Cu1 O2 Tl1 [#63]
functional: r2SCAN+rVV10
conventional cell volume (16 atoms): 258.1 Å³
volume per atom: 16.13 Å³

NiAs-type magnesium selenide [#194]
functional: SCAN
conventional cell volume (4 atoms): 81.41 Å³

Ir1 Pt3 [#221]
functional: PET-OMat-S (machine-learned potential)
volume of the conventional unit cell: 61.42 Å³
number of atoms in the cell: 4

Hf2ZrTiN4 [P-6m2]
functional: r²SCAN
conventional cell volume (8 atoms): 89.83 Å³
volume per atom: 11.23 Å³

Ba2 Ga1 P1 Si1 [#11]
functional: r2SCAN+rVV10
unit cell volume (Z = 2): 316.7 Å³

Bi1 Pd6 Sb1 [#51]
functional: r²SCAN
unit cell volume (Z = 2): 267.8 Å³

F12 Lu1 Mn1 Na1 Sc2 [#1]
functional: r²SCAN
cell volume V (Z = 1): 191.2 Å³

Zr3C2N [I4/mmm]
functional: GGA-PBEsol
volume of the unit cell (Z = 2): 149.3 Å³